DFT results

According to r2SCAN+rVV10 with HSE06 band edges, Pm-3n Mo3Si(110) on P-4m2 AlInP2(100) [zincblende (110)] (remark: this method failed a lab check: a barrier's change between two metals on one substrate) has an n-SBH of 1.02 eV and a p-SBH of 1.16 eV. At the r2SCAN+rVV10 level, Pb4SBr6 in Cm, no. 8 shows a minimum Pb–S interatomic distance of 2.69 Å and a minimum Pb–Br interatomic distance of 3.00 Å. Experiment gives Al (Fm-3m) a C44 of 28.21 GPa (single crystal, 300 K). At the r2SCAN+D4 level, Al shows a C33 of 150 GPa, a C44 of 50.7 GPa and a C66 of 50.7 GPa. At the vdW-DF level, PdPtFe2 in P4/mmm, no. 123 shows an average DOS within approximately ±0.2 eV of the Fermi level of 0.688 states/eV per atom, an average Fermi velocity of 4.305 10⁵ m/s, a spin polarization near the Fermi level of -54.40 % and a largest on-site spin moment of 2.932 Bohr magnetons. At the HSE level, Cd4Zn2Se2Te3S in P1 (+2% biaxial strain in the (100) plane, other dimensions held) shows a computed VBM–CBM gap of 1.53 eV. According to HSE, CdCu7 in Fm-3m, no. 225 (+1.5% uniaxial strain along [001]) has an average DOS within approximately ±0.2 eV of the Fermi level of 0.233 states/eV per atom. At the r²SCAN level, CdAg2O4 in I41/a, no. 88 shows a highest lattice vibrational frequency of 648 cm-1, a zone-center wavenumber νLO of the highest longitudinal mode of 648 cm-1, a mean phonon frequency of 318 cm-1, a Debye temp. (from avg. phonon frequency) of 611 K, a widest gap in the phonon density of states of 46 cm-1 and a vibrational zero-point energy of 59.2 meV/atom. At the GGA-PBEsol level, ordered Ta0.5Nb1.5Au in Amm2, no. 38 shows a minimum optical phonon frequency ω_min at the Γ point (imaginary modes negative) of 69.08 cm-1. According to r2SCAN+rVV10, a-Si-Al-Ca-O (cation ratio Si:Al:Ca = 38:37:25) (remark: a learned potential made the glass) has a minimum thermal conductivity κ_min at room temperature from the Cahill model of 1.1 W/(m·K), a high-temperature amorphous limit of thermal conductivity (Cahill–Pohl) of 1.3 W/(m·K), a longitudinal sound velocity vl of 6.10 km/s and a shear wave speed of 3.46 km/s. According to r2SCAN+U, PdFeO4 in I41md, no. 109 has a vibrational free energy F_vib at T = 50 K of 69 meV/atom, a vibrational free energy F_vib at T = 100 K of 68 meV/atom, a vibrational free energy F_vib at T = 200 K of 61 meV/atom, a vibrational free energy F_vib at T = 298 K of 46 meV/atom, a vibrational free energy F_vib at T = 600 K of -34 meV/atom and a vibrational free energy F_vib at T = 1000 K of -195 meV/atom. At the PET-OMat-S (machine-learned potential) level, FeRh2Ga3 in P4/mmm (remark: without LO-TO splitting) shows a highest optical phonon frequency at Γ of 252 cm-1. According to r2SCAN+U, Cr2CoGeO6 in R3, no. 146 has an average Bader charge of Co of 1.41 e, an average Bader charge of Cr of 1.88 e, an average Bader charge of Ge of 2.49 e and an average Bader charge of O of -1.28 e.